Task: estimate the SevenNet-l3i5 (machine-learned potential) result for monoclinic BaGa2MgSb4Sr (Cm) (remark: doubtful: it relaxed to a cell whose proportions differ from the given one's by over 8%).
Answer: unit-cell volume (18 atoms) 536.8 Å³

Q: What does DFT-r2SCAN give for tetragonal strontium amide (I41/amd)?
A: The unit-cell volume is 329.6 Å³ and the number of formula units Z is 4.

Task: estimate the HSEsol result for ferberite (iron(II) tungstate) (P2/c).
Answer: unit-cell volume 130.7 Å³ and number of atoms in the cell 12

Q: What does HISS give for triclinic Br3Cl3CsIn2Y (P1)?
A: The unit-cell volume is 391.0 Å³ and the number of formula units Z is 1.

Q: What does DFT-HSE06 give for rhombohedral FeO6Pb2Ru (R3)?
A: The unit-cell volume (hexagonal axes) is 370.8 Å³ and the number of atoms in the cell is 30.

Task: estimate the DFT-PBEsol result for cubic LiNbOsSn (F-43m).
Answer: unit-cell volume (16 atoms) 249.5 Å³

Q: What does HISS give for tetragonal Al4Co3Ru (P4/mmm)?
A: The unit-cell volume (Z = 1) is 92.02 Å³ and the volume per atom is 11.50 Å³.

Q: What does PET-OMAD-S (machine-learned potential) give for monoclinic HgMg2Sn2Te5 (Cm)?
A: The unit-cell volume is 561.7 Å³, the number of atoms in the cell is 20 and the volume per atom is 28.08 Å³.

Task: estimate the r2SCAN+rVV10 result for trigonal Br6NaPuTl (P-31c).
Answer: unit-cell volume (18 atoms) 638.1 Å³

Task: estimate the DFT-r2SCAN result for rhombohedral B2KO6Ta (R-3).
Answer: unit-cell volume (hexagonal axes) 375.9 Å³, number of atoms in the cell 30 and volume per atom 12.53 Å³

Q: What does DFT-HSE06 give for monoclinic BiCa2O6Sc (P21/c)?
A: The unit-cell volume (Z = 2) is 255.6 Å³.

Task: estimate the SevenNet-0 (machine-learned potential) result for hexagonal OZr3 (P6322).
Answer: unit-cell volume (8 atoms) 146.1 Å³

Task: estimate the DFT-r2SCAN result for AgPdF4 (C2/c).
Answer: unit-cell volume 339.8 Å³, number of atoms in the cell 24 and volume per atom 14.16 Å³

Task: estimate the DFT-r2SCAN result for monoclinic RbS8V5 (Cm).
Answer: unit-cell volume 520.2 Å³ and number of formula units Z 2

Q: What does DFT-r2SCAN give for hexagonal BiC2InNb4 (P-6m2)?
A: The unit-cell volume is 130.5 Å³ and the number of atoms in the cell is 8.

Task: estimate the DFT (LDA) result for orthorhombic AlLaNi4 (Cmmm).
Answer: unit-cell volume (Z = 2) 167.2 Å³ and volume per atom 13.93 Å³